DFT results

MnN2F2 (C2/m)
functional: HSE06
computed VBM–CBM gap: 5.03 eV